DFT results

Zn20Au6Ag53Ir [R3m] was studied in DFT-r2SCAN, where its unit-cell volume (hexagonal axes) equals 3958 Å³ and its number of atoms in the cell equals 240.

Within DFT-PBEsol, Ba2SnS4 [Ama2] is found to have a unit-cell volume (28 atoms) of 819.8 Å³ and a volume per atom of 29.28 Å³.

Within PET-OMAD-S (machine-learned potential), InAg2Ta [F-43m] is found to have a unit cell volume (Z = 4) of 286.6 Å³ and a volume per atom of 17.91 Å³.

Within DFT-r2SCAN, IrAuIn2 [Pmmm] is found to have a conventional cell volume of 73.04 Å³, a number of atoms in the cell of 4 and a volume per atom of 18.26 Å³.